crystal  symmetry  method  E_hull [meV atom⁻¹]  cohesion energy [eV atom⁻¹]  density of states at the Fermi energy [per eV per atom]  bare Sommerfeld coefficient [mJ/(mol K²)]  theoretical density [g/cc]
Ti₆FeRu₅  Immm, #71  DFT-r2SCAN  9  6.08  0.22  6.4  8.29